{"formula": "GeSiO4", "sg": "Cmmm", "xc": "SevenNet-0 (machine-learned potential)", "unit-cell volume [Å³]": 106.4, "number of formula units Z": 2}
{"formula": "In4TeS3", "sg": "P21", "xc": "PBEsol", "remark": "doubtful: it relaxed to a cell whose proportions differ from the given one's by over 8%", "volume of the conventional unit cell [Å³]": 403.5, "number of formula units Z": 2}
{"formula": "Sr5Ta2Nb2O15", "sg": "P-3m1", "xc": "SevenNet-l3i5+D3(BJ) (machine-learned potential)", "cell volume V (Z = 1) [Å³]": 324.3}
{"formula": "AlSiP", "sg": "P3m1", "xc": "PET-MAD-S 1.6 (machine-learned potential)", "conventional cell volume (6 atoms) [Å³]": 123.3}
{"formula": "Ca4As2HBr", "sg": "R-3m", "xc": "r2SCAN", "volume of the conventional unit cell (hexagonal axes) [Å³]": 612.3, "number of atoms in the cell": 24, "volume per atom [Å³]": 25.51}
{"formula": "MnFe4Ni5", "sg": "P2/m", "xc": "MEAM (force field)", "unit cell volume [Å³]": 115.4, "number of formula units Z": 1}
{"formula": "Ba2Pb", "sg": "Pnma", "xc": "PBE", "cell volume [Å³]": 550.7, "number of atoms in the cell": 12}
{"formula": "Co3PtCu3", "sg": "R3m", "xc": "SevenNet-l3i5 (machine-learned potential)", "unit cell volume (hexagonal axes, Z = 3) [Å³]": 257.4}
{"formula": "Ti2BC", "sg": "P21/m", "xc": "r2SCAN", "unit cell volume [Å³]": 343.7, "number of formula units Z": 8}
{"formula": "Cu3(BO3)2", "sg": "P-62m", "xc": "r2SCAN", "conventional cell volume [Å³]": 174.1, "number of atoms in the cell": 11}
{"formula": "InGaAsP", "sg": "R3m", "xc": "r2SCAN+rVV10", "volume of the unit cell (hexagonal axes) [Å³]": 287.9, "number of atoms in the cell": 12, "volume per atom [Å³]": 23.99}
{"formula": "Cs2Rb4SbP", "sg": "R-3m", "xc": "r2SCAN+rVV10", "volume of the unit cell (hexagonal axes) [Å³]": 945.4, "number of formula units Z": 3}
{"formula": "Sr2Zn4AlInSi2", "sg": "C2", "xc": "r2SCAN", "cell volume V (20 atoms) [Å³]": 407.5}
{"formula": "C18H18N6O12", "sg": "P-1", "xc": "r2SCAN+rVV10", "unit cell volume [Å³]": 524.3, "number of formula units Z": 1}
{"formula": "Ga3GeCN3", "sg": "Pm", "xc": "BEEF-vdW", "volume of the unit cell [Å³]": 96.01, "number of atoms in the cell": 8}
{"formula": "CsSrH3", "sg": "Pm-3m", "xc": "r2SCAN+rVV10", "cell volume [Å³]": 112.7, "number of atoms in the cell": 5, "volume per atom [Å³]": 22.53}
{"formula": "MgZr2Rh", "sg": "P4mm", "xc": "MS0", "unit cell volume [Å³]": 78.29, "number of atoms in the cell": 4}
{"formula": "CuAu-ordered copper indium telluride", "xc": "PBEsol", "unit cell volume [Å³]": 118.6, "number of formula units Z": 1}
{"formula": "Mg2GePbP4", "sg": "I-4", "xc": "rSCAN", "unit cell volume (Z = 2) [Å³]": 387.5}
{"formula": "AgAu2Sn", "sg": "Cmc21", "xc": "HSE12s", "remark": "doubtful: it relaxed to a cell whose proportions differ from the given one's by over 8%", "volume of the unit cell [Å³]": 316.2, "number of formula units Z": 4}
{"formula": "Ag8In2Sn", "sg": "C2/m", "xc": "r2SCAN", "unit cell volume [Å³]": 411.4, "number of formula units Z": 2}
{"formula": "Ni", "sg": "Fm-3m", "xc": "SevenNet-0 (machine-learned potential)", "volume of the conventional unit cell (4 atoms) [Å³]": 43.04, "volume per atom [Å³]": 10.76}
{"formula": "HfZr3O8", "sg": "I-42m", "xc": "SevenNet-0 (machine-learned potential)", "volume of the conventional unit cell [Å³]": 279.2, "number of atoms in the cell": 24, "volume per atom [Å³]": 11.63}
{"formula": "CsLaCdS3", "sg": "Cmcm", "xc": "HSE06", "unit cell volume [Å³]": 763.2, "number of atoms in the cell": 24}
{"formula": "Au5NiP", "sg": "P4/mmm", "xc": "HSE06", "unit cell volume (Z = 1) [Å³]": 118.6}
{"formula": "NaLiS", "sg": "P4/nmm", "xc": "PET-OMAD-S (machine-learned potential)", "unit-cell volume [Å³]": 103.5, "number of formula units Z": 2}
{"formula": "InGaTe2", "sg": "P-6m2", "xc": "PBE+D3(BJ)", "unit cell volume [Å³]": 260.7, "number of atoms in the cell": 8, "volume per atom [Å³]": 32.59}
{"formula": "PNSe", "sg": "P32", "xc": "TM", "unit cell volume [Å³]": 163.2, "number of formula units Z": 3}
{"formula": "Y3H5Se", "sg": "P4/nmm", "xc": "r2SCAN+rVV10", "unit cell volume [Å³]": 240.8, "number of formula units Z": 2}
{"formula": "LiScBr4", "sg": "P2/m", "xc": "r2SCAN+rVV10", "unit cell volume (Z = 1) [Å³]": 159.1}
{"formula": "BaMg2P2", "sg": "P-3m1", "xc": "HSE06", "unit cell volume (Z = 1) [Å³]": 124.9}
{"formula": "Y2SbTe", "sg": "C2/m", "xc": "r2SCAN", "conventional cell volume [Å³]": 236.4, "number of formula units Z": 2}